Within DFT (PBEsol), PbSnSeTe (space group R3m, no. 160) is found to have a volume of the unit cell (hexagonal axes, 12 atoms) of 354.3 Å³. Within CHGNet 0.3.0+D3(BJ) (machine-learned potential), CdZnSeTe (space group I212121, no. 24) is found to have a cell volume (16 atoms) of 451.6 Å³. HgSnSeTe (space group P4/mmm) was studied in rVV10, where its unit-cell volume equals 116.7 Å³, its number of atoms in the cell equals 4 and its volume per atom equals 29.17 Å³. Within r2SCAN+rVV10, yttrium cadmium chloride (Y4CdCl12) (space group C2/m, no. 12) is found to have a unit cell volume (Z = 4) of 1697 Å³ and a volume per atom of 24.96 Å³. manganese cobalt boride (Mn3CoB4) (space group Pm, no. 6) was studied in DFT (r2SCAN), where its unit cell volume equals 65.36 Å³ and its number of formula units Z equals 1. the Ta-Ir compound TaIr5 (space group Cmmm, no. 65) was studied in r2SCAN+rVV10, where its unit-cell volume (12 atoms) equals 174.4 Å³ and its volume per atom equals 14.53 Å³. the W-Cu-Pt compound W2CuPt (space group Pmm2, no. 25) was studied in SevenNet-l3i5 (machine-learned potential), where its volume of the unit cell equals 59.56 Å³, its number of formula units Z equals 1 and its volume per atom equals 14.89 Å³. Zr2Te5S (space group Pm, no. 6) was studied in rev-vdW-DF2, where its volume of the unit cell equals 224.4 Å³, its number of atoms in the cell equals 8 and its volume per atom equals 28.05 Å³. USi3 (uranium trisilicide) (space group Pm-3m, no. 221) was studied in DFT (r2SCAN), where its unit cell volume (Z = 1) equals 64.33 Å³. Within DFT (PBEsol), NpAsSe (space group P4/nmm) is found to have a unit cell volume of 124.9 Å³ and a number of atoms in the cell of 6. Within rev-vdW-DF2, tin rhenium sulfide (SnReS4) (space group P3m1, no. 156) is found to have a cell volume of 123.3 Å³ and a number of atoms in the cell of 6. Be2SnPbPAs3 (space group P1, no. 1) was studied in DFT (r2SCAN), where its volume of the unit cell equals 177.5 Å³, its number of atoms in the cell equals 8 and its volume per atom equals 22.19 Å³.